Simulation summary

## TcAl6 (space group Cmcm)
DFT-r2SCAN results
remark: metallic, and in good metals electrons carry most of the heat
bulk over shear modulus: 1.59
longitudinal sound speed: 7.45 km/s
transverse sound speed: 4.36 km/s
mean sound speed: 4.83 km/s
Debye temperature: 572 K
minimum lattice thermal conductivity: 1.4 W/(m K)

## LiOsF6 (space group R-3)
DFT-r2SCAN results
bulk over shear modulus: 0.96
longitudinal sound speed: 2.92 km/s
transverse sound speed: 1.93 km/s
mean sound speed: 2.11 km/s
Debye temperature: 270 K
minimum lattice thermal conductivity: 0.70 W/(m K)

## AgZnF6 (space group R-3)
DFT-r2SCAN results
bulk over shear modulus: 1.22
longitudinal sound speed: 3.65 km/s
transverse sound speed: 2.28 km/s
mean sound speed: 2.52 km/s
Debye temperature: 320 K
minimum lattice thermal conductivity: 0.84 W/(m K)

## ScIr2PdB (space group P4/mmm, No. 123)
DFT-r2SCAN results
remark: metallic, and in good metals electrons carry most of the heat
bulk over shear modulus: 2.50
longitudinal sound speed: 5.18 km/s
transverse sound speed: 2.64 km/s
mean sound speed: 2.96 km/s
Debye temperature: 364 K
minimum lattice thermal conductivity: 0.99 W/(m K)